DFT (r2SCAN) predicts that Zn9Cu2Ba (I41/amd) has a permittivity at 633 nm (ε1) of -13 and a permittivity at 633 nm (ε2) of 36.
DFT (r2SCAN) predicts that Ti2Zr2GeSi (P4mm) has a permittivity at 633 nm (ε1) of 3.8 and a permittivity at 633 nm (ε2) of 20.
DFT (r2SCAN) predicts that RhMg11Sr (C2/m) has a permittivity at 633 nm (ε1) of -15 and a permittivity at 633 nm (ε2) of 14.
DFT (r2SCAN) predicts that AmNaS2 (R-3m) has a permittivity at 633 nm (ε1) of 7.4 and a permittivity at 633 nm (ε2) of 0.84.
DFT (r2SCAN) gives Pt12Ga3Sn (P4/mmm) a permittivity at 633 nm (ε1) of 9.1 and a permittivity at 633 nm (ε2) of 49.
r²SCAN+rVV10 gives Ru2SrBaSi2 (P4mm) a permittivity at 633 nm (ε1) of 4.7 and a permittivity at 633 nm (ε2) of 8.3.
DFT (r2SCAN) gives CaYZnIn (P4mm) a permittivity at 633 nm (ε1) of 2.8 and a permittivity at 633 nm (ε2) of 21.
DFT (r2SCAN) gives GaPdCoTi (F-43m) a permittivity at 633 nm (ε1) of 13 and a permittivity at 633 nm (ε2) of 18.